{"formula": "orthorhombic Rb2PbO3", "sg": "No. 36", "xc": "r2SCAN meta-GGA", "largest longitudinal piezoelectric stress constant [C m⁻²]": 0.39, "effective d33 along the optimum direction [pC/N]": 14.3, "largest shear component of the piezoelectric strain tensor [pC/N]": 32.9, "hydrostatic d coefficient magnitude [pC/N]": 1.9, "effective g33 along the optimum direction [mV m/N]": 156, "largest electromechanical coupling k_t² [%]": 2.8}
{"formula": "monoclinic Mg2CdO3", "sg": "No. 9", "xc": "r2SCAN meta-GGA", "largest longitudinal piezoelectric stress constant [C m⁻²]": 0.93, "effective d33 along the optimum direction [pC/N]": 7.4, "largest shear component of the piezoelectric strain tensor [pC/N]": 13.2, "hydrostatic d coefficient magnitude [pC/N]": 0.5, "effective g33 along the optimum direction [mV m/N]": 103, "largest electromechanical coupling k_t² [%]": 6.6}
{"formula": "tetragonal Cu6TaVTe8", "sg": "No. 115", "xc": "r²SCAN+rVV10 and r²SCAN", "largest longitudinal piezoelectric stress constant [C m⁻²]": 0.13, "effective d33 along the optimum direction [pC/N]": 2.7, "largest shear component of the piezoelectric strain tensor [pC/N]": 4.7, "hydrostatic d coefficient magnitude [pC/N]": 0.0, "effective g33 along the optimum direction [mV m/N]": 29.4, "largest electromechanical coupling k_t² [%]": 0.3}
{"formula": "stannite Cu2BeSnS4", "xc": "r2SCAN meta-GGA", "largest longitudinal piezoelectric stress constant [C m⁻²]": 0.12, "effective d33 along the optimum direction [pC/N]": 1.2, "largest shear component of the piezoelectric strain tensor [pC/N]": 2.8, "hydrostatic d coefficient magnitude [pC/N]": 0.0, "effective g33 along the optimum direction [mV m/N]": 11.6, "largest electromechanical coupling k_t² [%]": 0.1}
{"formula": "tetragonal Ho2Ge2O7", "xc": "r2SCAN meta-GGA", "largest longitudinal piezoelectric stress constant [C m⁻²]": 0.00, "effective d33 along the optimum direction [pC/N]": 0.0, "largest shear component of the piezoelectric strain tensor [pC/N]": 1.9, "hydrostatic d coefficient magnitude [pC/N]": 0.0, "effective g33 along the optimum direction [mV m/N]": 0.0, "largest electromechanical coupling k_t² [%]": 0.0}
{"formula": "RbBe2(BO3)F2", "sg": "R32", "xc": "r2SCAN meta-GGA", "largest longitudinal piezoelectric stress constant [C m⁻²]": 0.01, "effective d33 along the optimum direction [pC/N]": 0.2, "largest shear component of the piezoelectric strain tensor [pC/N]": 1.3, "hydrostatic d coefficient magnitude [pC/N]": 0.0, "effective g33 along the optimum direction [mV m/N]": 3.7, "largest electromechanical coupling k_t² [%]": 0.0}
{"formula": "BaSe2S", "sg": "P-421m", "xc": "r²SCAN+rVV10 and r²SCAN", "largest longitudinal piezoelectric stress constant [C m⁻²]": 0.37, "effective d33 along the optimum direction [pC/N]": 6.5, "largest shear component of the piezoelectric strain tensor [pC/N]": 12.2, "hydrostatic d coefficient magnitude [pC/N]": 0.0, "effective g33 along the optimum direction [mV m/N]": 58.6, "largest electromechanical coupling k_t² [%]": 1.7}
{"formula": "tetragonal CsAs4F13", "sg": "No. 82", "xc": "r2SCAN meta-GGA", "largest longitudinal piezoelectric stress constant [C m⁻²]": 0.48, "hydrostatic d coefficient magnitude [pC/N]": 0.0, "effective g33 along the optimum direction [mV m/N]": 373, "largest electromechanical coupling k_t² [%]": 9.6, "maximum thickness-shear electromechanical coupling coefficient k² [%]": 25.1, "maximum e31,f of a clamped film [C m⁻²]": 0.63}